[HSE06] zinc-blende InP in F-43m, Mg on In's site next to interstitial H: binding energy (positive if they attract) (Mg_In(-1) + H_i(+1) → Mg_In–H_i(0)) = 0.67 eV